Simulation summary

BaAu2H [P-6m2] by DFT (r2SCAN) → unit cell volume (8 atoms) 177.5 Å³
Sr4TiRuO8 [Cmmm] by DFT (r2SCAN) → unit cell volume (28 atoms) 386.1 Å³
BeThF6 [I-4] by DFT (r2SCAN) → unit cell volume 248.2 Å³, number of atoms in the cell 16
GaAl2As3 [Imm2] by hybrid DFT (HSE06) → unit cell volume (Z = 2) 274.4 Å³
Na2TaNbO6 [R-3] by r2SCAN+rVV10 → conventional cell volume (hexagonal axes) 351.7 Å³, number of formula units Z 3
FeCoNi3Pt3 [C2/m] by MACE-MPA-0 (machine-learned potential) → volume of the unit cell (Z = 2) 209.6 Å³
C14H15NO [Pc] by r2SCAN+rVV10 → unit-cell volume 533.8 Å³, number of atoms in the cell 62
BaIn2AgZn [I4mm] by DFT (r2SCAN) → unit-cell volume (Z = 2) 260.2 Å³, volume per atom 26.02 Å³
(S6)(As4O6) [R-3m] by HSE06+D3 → unit cell volume (hexagonal axes) 1826 Å³, number of formula units Z 6
Nb5CoRu5Pt [Imm2] by hybrid DFT (HSE06) → volume of the conventional unit cell (24 atoms) 361.7 Å³
Pt4Cu3Al [I4/mmm] by DFT (r2SCAN) → cell volume (Z = 2) 217.4 Å³
Ta4GeSn3 [Cmmm] by DFT (r2SCAN) → unit cell volume 304.6 Å³, number of atoms in the cell 16